Calculated properties

We ran DFT-r2SCAN on AuP₃ [Pmmn] and found that its worst-axis resistivity scaling figure of merit ρ_0 × λ is 64.8 ×10⁻¹⁶ Ω m².
We ran r²SCAN with spin–orbit coupling on orthorhombic strontium plumbate [Pnma] (remark: The undoped crystal's own electrons and holes change the coefficient by 10 μV/K or more up to 10¹⁹ per cm³ at 900 K, and the second set's often at heavier doping and lower temperature too. Those values hang on the gap, and on giving electrons and holes the same relaxation time. r2SCAN usually makes a gap too narrow) and found that its intrinsic σ/τ at 600 K is 0.00063 ×10¹⁸ per Ω m s and its intrinsic σ/τ at 900 K is 0.029 ×10¹⁸ per Ω m s.
We ran DFT-r2SCAN on BBrMg₂N₂ [C2/c] (at 2 gigapascals) and found that its lowest zone-center optical phonon frequency (negative if imaginary) is 68.18 cm-1, its one-third of the trace of the high-frequency dielectric tensor is 3.525 and its isotropically averaged refractive index n(λ → ∞) is 1.877.
We ran r²SCAN+rVV10 with HSE06 band edges on nitrogen at the tellurium position in AcAgCaTe₃ [P2₁/m] (2e site at (0.57, 0.25, 0.34), most favorable growth conditions for the defect) and found that its defect formation energy of the +1 charge state for E_F at the valence band edge is 3.59 eV and its defect formation energy of the -1 charge state for E_F at the valence band edge is 4.06 eV.
We ran DFT-r2SCAN on Nd2Tb4O8(O2) [C2/m] and found that its V/N is 14 Å3/atom.
When C₄CrHfZr₂ [P1̄] (ordered, space group C2/m) is calculated with DFT-PBEsol, the V/N is 12 Å3/atom.
We ran DFT-HSE06 on F₇GaMgNa₂ [Imma] and found that its calculated E_g is 8.3 eV.
When the 121Sb Mössbauer spectrum of Fr3Sb [P63/mmc] is calculated with r²SCAN+rVV10, the isomeric shift of Sb referred to InSb is 0.39 mm/s, the e²qQ for Sb is -1.25 mm/s, the V_zz at the Sb nucleus is 2.86 ×10²¹ V/m² and the electric field gradient asymmetry η at the antimony nucleus is 0.00.
When a cubic PrMg(100) contact on tetragonal BaTiO₃(100) is calculated with r²SCAN+rVV10 with HSE06 band edges (remark: this method failed a lab check: a barrier's change between two metals on one substrate; 4f levels left out), the φ_Bn is 0.11 eV and the φ_Bp is 3.17 eV.
When NaLi2TaO4 [C2/m] is calculated with HSE06+BSE, the lowest direct exciton binding energy is 1.375 eV, the photon energy of the first optically allowed exciton resonance is 3.561 eV and the 589 nm refractive index with excitonic contributions included is 1.984.
When In₂LaYZn₂ [P3̄m1] is calculated with DFT-r2SCAN, the plasma frequency is 3.35 eV, the rms electron group velocity at E_F is 4.24 ×10⁵ m/s, the ρ·λ is 21.7 ×10⁻¹⁶ Ω m², the plasma frequency along the direction where it is lowest is 2.16 eV, the largest principal plasma frequency is 3.81 eV and the ρ × λ (best axis) is 17.9 ×10⁻¹⁶ Ω m².
When BaGe₂Zn₂ [I4/mmm] is calculated with DFT-HSE06, the near-Fermi-level density of states (DOS, window half-width ≈ 0.2 eV) is 0.123 states/eV per atom.
We ran r²SCAN+U+rVV10 on Br₈Fe₂In [Cm] and found that its max. atomic-sphere spin moment m_s is 3.85 Bohr magnetons.
We ran DFT-r2SCAN on MgMnVS4 [Imm2] and found that its √⟨u_a²⟩ of V at 298 K is 0.087 Å, its rms displacement of V along the b axis at 298 K is 0.091 Å, its root mean square atomic displacement (V, ∥ c, 298 K) is 0.093 Å, its √⟨u_a²⟩ of S at 298 K is 0.095 Å, its rms displacement of S along the b axis at 298 K is 0.098 Å and its root mean square atomic displacement (S, ∥ c, 298 K) is 0.103 Å.
When Hg2P2Se6 [C2/c] is calculated with r²SCAN+rVV10, the electron effective mass m_e* at 4° from a is 0.27 m_e, the m_e* along b is 0.52 m_e and the electron effective mass at 4° from c* is 0.55 m_e.
We ran SG4 on Al₄Cu₂Ti(112̄0) surface [R3m] (d_slab = 7.0 Å) and found that its workfunction is 3.9 eV.